First-principles data

## MgLaAgSiGe (C2221)
OFR2 results
DOS within ~0.4 eV of EF: 0.412 states/eV per atom
formation energy referenced to the I-4m2 phases of MgLaAgSi2 and MgLaAgGe2: 1.345 meV/atom